Computed values

According to DFT (r2SCAN), Cd2MnSe3 (Cc) has an antiferromagnetic ordering temperature of 32 K, a T_ord (mean field) of 140 K and a Curie–Weiss temperature of -155 K.